First-principles data

r²SCAN gives monoclinic CaMoB3 (P2_1/m, No. 11) an E_hull of 4 meV atom⁻¹, a cohesive energy (E_coh) of 5.70 eV/atom, a total density of states (TDOS) at EF of 0.24 per eV per atom, a Sommerfeld parameter γ from the bare DOS at EF of 2.85 mJ/(mol K²) and a crystallographic density Dx of 4.86 g/cm^3.

r²SCAN predicts that orthorhombic TiNbCu4 (Immm, No. 71) has an E_hull of 5 meV atom⁻¹, a cohesive energy (E_coh) of 4.52 eV/atom, a total density of states (TDOS) at EF of 0.40 per eV per atom, a Sommerfeld parameter γ from the bare DOS at EF of 5.70 mJ/(mol K²) and a crystallographic density Dx of 8.26 g/cm^3.

r²SCAN predicts that Mo4Mn3 (P6/mmm) has an E_hull of 108 meV atom⁻¹, a cohesive energy (E_coh) of 4.49 eV/atom, a total density of states (TDOS) at EF of 0.58 per eV per atom, a Sommerfeld parameter γ from the bare DOS at EF of 9.59 mJ/(mol K²) and a crystallographic density Dx of 9.09 g/cm^3.

r²SCAN gives Sc2PtGa (P4/mmm) an E_hull of 44 meV atom⁻¹, a cohesive energy (E_coh) of 5.14 eV/atom, a total density of states (TDOS) at EF of 0.38 per eV per atom, a Sommerfeld parameter γ from the bare DOS at EF of 3.60 mJ/(mol K²), a crystallographic density Dx of 8.10 g/cm^3 and a formation energy with SOC of -0.981 eV/atom.

r²SCAN gives monoclinic Zr2VNi4As4 (Pm, No. 6) an E_hull of 34 meV atom⁻¹, a cohesive energy (E_coh) of 4.92 eV/atom, a total density of states (TDOS) at EF of 0.35 per eV per atom, a Sommerfeld parameter γ from the bare DOS at EF of 9.2 mJ/(mol K²) and a crystallographic density Dx of 7.56 g/cm^3.

r²SCAN predicts that Mo2SiP (Imm2) has an E_hull of 100 meV atom⁻¹, a cohesive energy (E_coh) of 5.30 eV/atom, a total density of states (TDOS) at EF of 0.51 per eV per atom, a Sommerfeld parameter γ from the bare DOS at EF of 4.76 mJ/(mol K²) and a crystallographic density Dx of 7.09 g/cm^3.

r2SCAN+U gives orthorhombic Zn2CrO4 (Imma, No. 74) an E_hull of 64 meV atom⁻¹, a total density of states (TDOS) at EF of 0.17 per eV per atom, a Sommerfeld parameter γ from the bare DOS at EF of 2.80 mJ/(mol K²) and a crystallographic density Dx of 5.63 g/cm^3.

r²SCAN predicts that Sc4W2Sn3C3 (C2/c) has an E_hull of 0.0 meV atom⁻¹, a cohesive energy (E_coh) of 5.96 eV/atom, a total density of states (TDOS) at EF of 0.24 per eV per atom, a Sommerfeld parameter γ from the bare DOS at EF of 6.7 mJ/(mol K²), a crystallographic density Dx of 7.92 g/cm^3 and a formation energy with SOC of -0.566 eV/atom.

r²SCAN gives monoclinic Y3Sc2Ru2 (C2/m, No. 12) an E_hull of 82 meV atom⁻¹, a cohesive energy (E_coh) of 5.02 eV/atom, a total density of states (TDOS) at EF of 0.76 per eV per atom, a Sommerfeld parameter γ from the bare DOS at EF of 12.53 mJ/(mol K²) and a crystallographic density Dx of 5.54 g/cm^3.

r²SCAN gives Ag5Au3 (I-4m2) an E_hull of 2 meV atom⁻¹, a cohesive energy (E_coh) of 3.14 eV/atom, a total density of states (TDOS) at EF of 0.25 per eV per atom, a Sommerfeld parameter γ from the bare DOS at EF of 4.72 mJ/(mol K²), a crystallographic density Dx of 13.51 g/cm^3 and a formation energy with SOC of -0.065 eV/atom.

r²SCAN gives orthorhombic ScNiSn2 (Cmcm, No. 63) an E_hull of 82 meV atom⁻¹, a cohesive energy (E_coh) of 4.20 eV/atom, a total density of states (TDOS) at EF of 0.44 per eV per atom, a Sommerfeld parameter γ from the bare DOS at EF of 4.12 mJ/(mol K²), a crystallographic density Dx of 7.26 g/cm^3 and a formation energy with SOC of -0.402 eV/atom.

r2SCAN+rVV10 predicts that monoclinic Cu2HgSnTe3Se (Cm, No. 8) has an E_hull of 16 meV atom⁻¹, a cohesive energy (E_coh) of 3.03 eV/atom, a total density of states (TDOS) at EF of 0.03 per eV per atom, a Sommerfeld parameter γ from the bare DOS at EF of 0.48 mJ/(mol K²), a crystallographic density Dx of 6.66 g/cm^3 and a formation energy with SOC of -0.196 eV/atom.